1. scandium carbodiimide in C2/m, holes in the valence band: HSE06 + SOC Seebeck coefficient at 300 K and a carrier concentration of 1e+18 cm⁻³ 590 uV/K, Seebeck coefficient at 300 K and a carrier concentration of 1e+19 cm⁻³ 392 uV/K, Seebeck coefficient at 300 K and a carrier concentration of 1e+20 cm⁻³ 201 uV/K, Seebeck coefficient at 300 K and a carrier concentration of 1e+21 cm⁻³ 48 uV/K
2. Cs2LiY(BH4)6 in Fm-3, mobile electrons: HSE06 + SOC Seebeck coefficient at 300 K and a carrier concentration of 1e+18 cm⁻³ -671 uV/K, Seebeck coefficient at 300 K and a carrier concentration of 1e+19 cm⁻³ -474 uV/K, Seebeck coefficient at 300 K and a carrier concentration of 1e+20 cm⁻³ -280 uV/K, Seebeck coefficient at 300 K and a carrier concentration of 1e+21 cm⁻³ -108 uV/K